DFT results

We ran r²SCAN+rVV10 on monoclinic B14As3P11 (space group #5) and found that its shear modulus is 166 GPa and its Young's modulus E is 373 GPa.